Computed values

ordered CsSr0.5Ca0.5Bi (P-4m2, No. 115) by r²SCAN + SOC → bandgap (r2SCAN, SOC included) 1.14 eV